Calculated properties

manganese boride (Mn3B) [Cmcm, #63] was studied in DFT (r2SCAN), where its unit-cell volume equals 172.2 Å³ and its number of formula units Z equals 4.

Within r²SCAN+D3(BJ), scandium zinc aluminum oxide (ScZnAlO4) [Imma, #74] is found to have a unit-cell volume (28 atoms) of 294.9 Å³ and a volume per atom of 10.53 Å³.

ZrRhP [Pnma] was studied in DFT (r2SCAN), where its unit-cell volume (12 atoms) equals 183.4 Å³ and its volume per atom equals 15.28 Å³.

Within DFT (PBEsol), Cd2SeTe [P3m1, #156] is found to have a unit-cell volume of 124.7 Å³ and a number of formula units Z of 1.

Within r²SCAN+rVV10, intermetallic AlTaNi2 [P4/mmm, #123] is found to have a unit-cell volume (Z = 1) of 50.95 Å³.

BC8 silicon was studied in DFT (PBEsol), where its unit-cell volume equals 290.8 Å³ and its number of atoms in the cell equals 16.

Cu8SeO3 [F-43m, #216] was studied in hybrid DFT (HSE06), where its unit-cell volume (48 atoms) equals 750.0 Å³.

GaInAsSb [Pmm2, #25] was studied in DFT (PBE), where its unit-cell volume equals 119.4 Å³ and its number of atoms in the cell equals 4.

Within DFT (r2SCAN), copper zinc bromide (Cu2ZnBr4) [I-42m, #121] is found to have a unit-cell volume (14 atoms) of 355.4 Å³ and a volume per atom of 25.39 Å³.

Within DFT (r2SCAN), LaCrB4 [Pbam] is found to have a unit-cell volume (24 atoms) of 264.2 Å³ and a volume per atom of 11.01 Å³.

Within DFT (PBEsol), Hf4AgC2S [P-6m2, #187] is found to have a unit-cell volume (Z = 1) of 123.1 Å³.

Within r²SCAN+rVV10, barium yttrium selenide (BaY2Se4) [Cmcm, #63] is found to have a unit-cell volume (Z = 4) of 806.7 Å³.